Q: What does DFT-r2SCAN give for Zr3Ru2Pd (space group P4/mmm)?
A: The Zr 4d partial density of states at the Fermi level per eV per Zr atom is 0.79, the Ru 4d partial density of states at the Fermi level per eV per Ru atom is 0.43 and the Pd 4d partial density of states at the Fermi level per eV per Pd atom is 0.43.